{"compound": "GaAuMg", "space_group": "P-62m, #189", "method": "DFT-r2SCAN", "E_hull [meV atom⁻¹]": 0.0, "cohesive energy (E_coh) [eV/atom]": 3.10, "D(EF) [per eV per atom]": 0.27, "bare linear specific-heat coefficient γb [mJ/(mol K²)]": 1.89, "volumetric mass density [g/cc]": 9.11, "E_form (SOC) [eV/atom]": -0.468}
{"compound": "Pd8Ti", "space_group": "I4/mmm, #139", "method": "DFT-r2SCAN", "E_hull [meV atom⁻¹]": 0.0, "cohesive energy (E_coh) [eV/atom]": 4.52, "D(EF) [per eV per atom]": 0.90, "bare linear specific-heat coefficient γb [mJ/(mol K²)]": 18.99, "volumetric mass density [g/cc]": 11.19}